Computed values

According to DFT (r2SCAN), Sc2ZnN (Cmcm) has a unit cell volume of 240.8 Å³ and a number of atoms in the cell of 16.